formula & space group & case & theory & compression modulus [GPa] \\
\hline
Sn$_2$Os$_5$Si & I4/mmm & - & DFT-PBEsol & 241 \\
Mn2Co & C2/m & - & DFT (r2SCAN) & 115 \\
CaSc2MgAu4 & R-3m & - & DFT (r2SCAN) & 73 \\
Rh$_6$Ti$_5$Ge & P2/m & - & DFT (r2SCAN) & 208 \\
Sr2PtRhN2 & Pmmm & - & DFT (r2SCAN) & 108 \\
Pd$_5$ZrCa$_4$ & P4/mmm & - & DFT (r2SCAN) & 70 \\
InZr$_4$C$_2$ & P6$_3$/mmc & - & DFT (r2SCAN) & 127 \\
WTeSe & C2/m & - & r2SCAN+rVV10 & 45 \\
WAg$_2$S$_4$ & P$\bar{4}$2m & - & r2SCAN+rVV10 & 20 \\
Li$_3$N & P6$_3$/m & - & DFT (r2SCAN) & 49 \\
C$_7$H$_8$CuIN$_2$O$_2$ & P$\bar{1}$ & - & r2SCAN+rVV10 & 17 \\
In$_4$Ca$_5$Ge & P4/mmm & - & DFT (r2SCAN) & 40 \\
InScSrO$_4$ & Cmc2$_1$ & - & SevenNet-l3i5 (machine-learned potential) & 123 \\
AlZnMg$_6$ & P$\bar{6}$m2 & - & DFT (r2SCAN) & 48 \\
RbTiO$_{10}$N$_3$ & P2$_1$/c & - & r2SCAN+rVV10 & 18 \\
TiGeTe$_4$ & Cmc2$_1$ & - & r2SCAN+rVV10 & 29 \\
Cu$_6$IrSc & Fm$\bar{3}$m & - & PET-MAD-S 1.6 (machine-learned potential) & 143 \\
AuTa$_2$ & C2/m & on the lattice of V2Au & DFT-PBEsol & 432 \\
AlNiNbTa & F$\bar{4}$3m & on the lattice of TaMoNiAl & DFT (r2SCAN) & 199 \\
YCoC2 & Amm2 & - & DFT (r2SCAN) & 179 \\